Computed values

| Crystal | Symmetry | Method | Cell volume [Å³] | Number of atoms in the cell |
|---|---|---|---|---|
| Pb3HgS3Se | Pm | DFT (PBE) | 257.6 | 8 |
| trigonal Ti6C | P-31m, No. 162 | HISS | 108.4 | 7 |